First-principles data

- BaSr3Ti4O12 (Amm2): MACE-MPA-0 (machine-learned potential) unit-cell volume 504.0 Å³, number of formula units Z 2
- trigonal Hf3Zr5N8 (P3m1): MACE-MPA-0 (machine-learned potential) unit-cell volume 192.6 Å³, number of atoms in the cell 16